When Ag3ZnIn2 (C2/c) is calculated with r2SCAN, the resistivity times mean free path along worst axis is 16.8 ×10⁻¹⁶ Ω m².
When Gd5Y3O12 (I212121) (at 600 K) is calculated with r2SCAN, the lattice thermal conductivity (a) is 4.9 W/(m K), the lattice thermal conductivity (b) is 4.9 W/(m K) and the lattice thermal conductivity (c) is 4.7 W/(m K).
We ran PBEsol+DMFT on VMnAl2 (P4/mmm) (+1.5% biaxial strain in the (001) plane) and found that its largest lasting moment of a d shell in the paramagnet is 2.237 μB and its largest instantaneous moment of a d shell is 2.736 μB.
We ran r2SCAN with HSE06 band edges on N at the O position in CaAg<sub>2</sub>O<sub>4</sub> (I4<sub>1</sub>/a) and found that its transition level above valence band (+2/+1) is 0.96 eV and its transition level below conduction band (+2/+1) is 1.52 eV.